Crystal; Space group; System; Functional; Result
Pt2SnPb; P-6m2; -; r2SCAN; "density of states within about 0.4 eV of the Fermi level 0.405 states/eV per atom; highest zone-centre vibration of the computed cell 176.7 cm⁻¹; energy of mixing from PtSn and PtPb in the P63/mmc structure 15.29 meV/atom"
CsKTlGaPb2; Pmm2, No. 25; 1 + 1 superlattice; r2SCAN; density of states within about 0.4 eV of the Fermi level 0.318 states/eV per atom
ordered Cu2SnTe2.5S0.5; Cm, No. 8; -; r2SCAN; density of states within about 0.4 eV of the Fermi level 0.562 states/eV per atom
ordered NbSi0.75Ge0.25Se; I-42m, No. 121; -; r2SCAN; density of states within about 0.4 eV of the Fermi level 0.410 states/eV per atom
Pd3Cu3In2; Pmmm, No. 47; point defect Sn_In, 1 in 8; r2SCAN; density of states within about 0.4 eV of the Fermi level 0.327 states/eV per atom
MnFe5; P2/m; -; MS-PBEl; "density of states within about 0.4 eV of the Fermi level 0.855 states/eV per atom; spin polarisation near the Fermi level 41.71 %; largest spin moment on one atom 2.174 μB"
Ti7W5; Cmmm, No. 65; -; PBEsol; density of states within about 0.4 eV of the Fermi level 1.378 states/eV per atom
HfCuZn; P31m, No. 157; point defect In_Zn, 1 in 9; r2SCAN+D3(BJ)-ATM; density of states within about 0.4 eV of the Fermi level 0.512 states/eV per atom
Ca2N2S; C2/c, No. 15; -; r2SCAN+SOC; density of states within about 0.4 eV of the Fermi level 0.501 states/eV per atom
Zr8Cu2GaPd; P422, No. 89; -; r2SCAN; density of states within about 0.4 eV of the Fermi level 1.160 states/eV per atom
ordered W0.5Mo2.5Ir2Pt; Pmm2, No. 25; point defect V_Mo[0] (site 3 of 5), 48-atom cell; PBEsol; density of states within about 0.4 eV of the Fermi level 0.714 states/eV per atom
ordered TiSe0.5S0.5; P-6m2, No. 187; 1 + 1 superlattice; r2SCAN; density of states within about 0.4 eV of the Fermi level 0.636 states/eV per atom
Hf6MnSn2; P-62m; -; r2SCAN; density of states within about 0.4 eV of the Fermi level 0.791 states/eV per atom
Ni5CuSb2; R3m; R3m order with 25% unlike pairs; r2SCAN; "density of states within about 0.4 eV of the Fermi level 0.741 states/eV per atom; energy relative to the R-3m order with 100% unlike pairs 98.82 meV/atom"
HfPd3Ga2; P-3m1; neutral Ga vacancy (next to 3 Ga, 3 Hf and 8 Pd), 36-atom cell; r2SCAN; density of states within about 0.4 eV of the Fermi level 0.418 states/eV per atom
MoSn3S7Te; P3m1, No. 156; -; optB88-vdW; density of states within about 0.4 eV of the Fermi level 0.417 states/eV per atom
CrRu2Zn2; I4/mmm, No. 139; -; HSE06; density of states within about 0.4 eV of the Fermi level 0.334 states/eV per atom
AgSn2InTe4; P2/m, No. 10; point defect Sn_Te[0] (next to 1 Ag, 2 In and 3 Sn), 32-atom cell; rev-vdW-DF2; density of states within about 0.4 eV of the Fermi level 0.386 states/eV per atom
dizirconium silicide (Zr2Si); I4/mcm, No. 140; -; SG4; density of states within about 0.4 eV of the Fermi level 0.600 states/eV per atom
WTiCrC3; P-6m2; P-6m2 order with 0% unlike pairs; r2SCAN-L; "density of states within about 0.4 eV of the Fermi level 0.442 states/eV per atom; spin polarisation near the Fermi level 19.41 %; largest spin moment on one atom 0.190 μB"
Zr3MoSe2Te6; P2/m, No. 10; -; mBEEF; density of states within about 0.4 eV of the Fermi level 0.506 states/eV per atom
YGaAl2; P4/mmm; -; r2SCAN+SOC; density of states within about 0.4 eV of the Fermi level 0.315 states/eV per atom
MgIr2O6; P42/mnm; -; r2SCAN+D3(BJ); density of states within about 0.4 eV of the Fermi level 0.476 states/eV per atom
Mn2FeAl3; P4/mmm, No. 123; +1% biaxial strain in the (001) plane; PBEsol; "density of states within about 0.4 eV of the Fermi level 0.889 states/eV per atom; largest spin moment on one atom 2.075 μB; magnetocrystalline anisotropy (positive for an easy axis) 0.082 meV/atom; magnetocrystalline anisotropy per volume (positive for an easy axis) 1.066 MJ/m³; orbital moment of the most magnetic element 0.045 μB; mean in-plane stress, positive in tension 2.183 GPa"